DFT results

Compound; Symmetry; Case; Method; Average outward relaxation of the first-neighbor shell around the defect [Å]; Displacement d_max of the most displaced host atom [Å]
Al8In; I4/mmm, #139; neutral In antisite on the Al site (In_Al) (next to 10 Al and 2 In), calculated in a cell of 27 atoms; r²SCAN; 0.048; 0.062
Sr2PtPd3Ga4; P-4m2; neutral Pd vacancy (4-fold site), 30-atom cell; r²SCAN; -0.153; 0.181
AgAl4Au3La2; P-4m2, #115; neutral Ag antisite on the Au site (Ag_Au) (5-fold site), calculated in a cell of 30 atoms; r²SCAN; 0.032; 0.032
AlPd7; Fm-3m, #225; neutral Pd vacancy defect (Vac_Pd) (next to 12 Pd), calculated in a cell of 32 atoms; r²SCAN; -0.042; 0.042